Simulation summary

1. CuAu5Al in Cmcm: DFT (r2SCAN) Cu 3d projected DOS at the Fermi level (states/eV per Cu atom) 0.098, Au 5d projected DOS at the Fermi level (states/eV per Au atom) 0.077, Al 3p projected DOS at the Fermi level (states/eV per Al atom) 0.36
2. Y8CoCu2 in C2/m: DFT (r2SCAN) Y 4d projected DOS at the Fermi level (states/eV per Y atom) 0.69, Co 3d projected DOS at the Fermi level (states/eV per Co atom) 0.26, Cu 3d projected DOS at the Fermi level (states/eV per Cu atom) 0.068
3. LaNiPdSnSb in P4/nmm: DFT (r2SCAN) La 5d projected DOS at the Fermi level (states/eV per La atom) 0.45, La 4f projected DOS at the Fermi level (states/eV per La atom) 0.096, Ni 3d projected DOS at the Fermi level (states/eV per Ni atom) 0.40, Pd 4d projected DOS at the Fermi level (states/eV per Pd atom) 0.25, Sn 5s projected DOS at the Fermi level (states/eV per Sn atom) 0.053, Sn 5p projected DOS at the Fermi level (states/eV per Sn atom) 0.23
4. Li2Mg3Ir2Al in P-4m2: DFT (r2SCAN) Ir 5d projected DOS at the Fermi level (states/eV per Ir atom) 0.35, Al 3p projected DOS at the Fermi level (states/eV per Al atom) 0.45
5. In5Bi6 in Immm: r²SCAN+rVV10 In 5s projected DOS at the Fermi level (states/eV per In atom) 0.13, In 5p projected DOS at the Fermi level (states/eV per In atom) 0.25, Bi 6s projected DOS at the Fermi level (states/eV per Bi atom) 0.036, Bi 6p projected DOS at the Fermi level (states/eV per Bi atom) 0.48
6. Ca2RhSnGe in C2/m: DFT (r2SCAN) Ca 3d projected DOS at the Fermi level (states/eV per Ca atom) 0.34, Rh 4d projected DOS at the Fermi level (states/eV per Rh atom) 0.58, Sn 5s projected DOS at the Fermi level (states/eV per Sn atom) 0.041, Sn 5p projected DOS at the Fermi level (states/eV per Sn atom) 0.60, Ge 4s projected DOS at the Fermi level (states/eV per Ge atom) 0.021, Ge 4p projected DOS at the Fermi level (states/eV per Ge atom) 0.48
7. HfNiAu in Cmcm: DFT (r2SCAN) Hf 5d projected DOS at the Fermi level (states/eV per Hf atom) 0.40, Ni 3d projected DOS at the Fermi level (states/eV per Ni atom) 0.22, Au 5d projected DOS at the Fermi level (states/eV per Au atom) 0.038
8. CaNbRu2 in P4/mmm: DFT (r2SCAN) Ca 3d projected DOS at the Fermi level (states/eV per Ca atom) 0.17, Nb 4d projected DOS at the Fermi level (states/eV per Nb atom) 0.22, Ru 4d projected DOS at the Fermi level (states/eV per Ru atom) 0.35